Simulation summary

compound; space group; functional; result
In2GaAlS6; P-6m2; GGA-PBEsol; "unit cell volume 206.5 Å³; number of formula units Z 1"
Cd4Hg4Te3SSe4; R3m; GGA-PBE; unit cell volume (hexagonal axes, 48 atoms) 1560 Å³
SrMg2Zn2Ga2; R-3m; GGA-PBEsol; conventional cell volume (hexagonal axes, Z = 3) 436.7 Å³
Hg4ZnSeTe4; Cm; GGA-PBEsol; "unit cell volume 636.4 Å³; number of atoms in the cell 20"
PbSnTe2; R3m; r²SCAN; unit cell volume (hexagonal axes, Z = 3) 406.8 Å³
PdAgCuSb; P3m1; PET-OMAD-S (machine-learned potential); unit-cell volume (4 atoms) 69.40 Å³
BaCaH4; Pmn2_1; PBE+D3(BJ); "cell volume 179.3 Å³; number of atoms in the cell 12"
CaB2C6; Fmm2; HSE; "unit cell volume 410.0 Å³; number of formula units Z 4; volume per atom 11.39 Å³"
AlBP2; Cm; vdW-DF2; "conventional cell volume (24 atoms) 408.7 Å³; volume per atom 17.03 Å³"
PdCoNi4; Pmmm; EAM (force field); cell volume V (Z = 1) 70.40 Å³
Bi2SbS4Cl; C2/m; r²SCAN+rVV10; "unit cell volume 381.3 Å³; number of atoms in the cell 16"
BePO3F; P222_1; r²SCAN+rVV10; "unit cell volume (Z = 2) 142.1 Å³; volume per atom 11.84 Å³"
KLaO2; P6_3/mmc; SevenNet-0 (machine-learned potential); cell volume (Z = 2) 152.2 Å³
TiRh4Al3; I4/mmm; GGA-PBEsol; unit cell volume (16 atoms) 215.8 Å³
FeB4; Pnnm; r²SCAN; "unit-cell volume (10 atoms) 71.10 Å³; volume per atom 7.110 Å³"
Zn2SeTe; I-42d; PBEsol+D3; "unit cell volume 387.0 Å³; number of atoms in the cell 16"
MgZnAsF; P-6m2; PET-MAD-S 1.6+D3(BJ) (machine-learned potential); unit-cell volume (4 atoms) 73.36 Å³
CoNi2Sn6; I4/mmm; SevenNet-0 (machine-learned potential); volume of the unit cell (Z = 2) 370.7 Å³
ScAlIn2O6; R3; GGA-PBEsol; "unit-cell volume (hexagonal axes) 337.0 Å³; number of formula units Z 3"
K2ZnBr4; P2_1; r²SCAN+rVV10; "unit cell volume 448.7 Å³; number of atoms in the cell 14; volume per atom 32.05 Å³"
Sr5Au4; P2_1/c; GGA-PBEsol; "volume of the unit cell 542.0 Å³; number of atoms in the cell 18; volume per atom 30.11 Å³"
TiTaCN; P4/mmm; r²SCAN; "cell volume V 41.52 Å³; number of atoms in the cell 4; volume per atom 10.38 Å³"
MgCd8; I4/mmm; PET-OMAD-S (machine-learned potential); unit-cell volume (Z = 2) 372.2 Å³
GeSSe; C2; DFT-LDA; cell volume (Z = 4) 283.0 Å³
Ba3Pb3V4O16; P1; r²SCAN; "volume of the unit cell (Z = 1) 403.8 Å³; volume per atom 15.53 Å³"
Be2Sn2P3Sb; C2; GGA-PBEsol; "unit cell volume 340.7 Å³; number of formula units Z 2; volume per atom 21.29 Å³"
NaCl-type HgS; -; GGA-PBEsol; unit cell volume (Z = 4) 163.1 Å³
K3VO4; I-42m; HSE; "volume of the unit cell (Z = 2) 324.5 Å³; volume per atom 20.28 Å³"
ThAl4C4; P-3m1; r²SCAN; "conventional cell volume 118.5 Å³; number of formula units Z 1; volume per atom 13.17 Å³"
Bi2O2Se; I4/mmm; GGA-PBEsol; "unit cell volume 182.3 Å³; number of atoms in the cell 10"
Mo4S5Se3; Pm; PBE+D3(BJ); "unit cell volume 219.2 Å³; number of formula units Z 1"
VFeCoGa; F-43m; DFT-LDA; "unit-cell volume 177.5 Å³; number of formula units Z 4; volume per atom 11.10 Å³"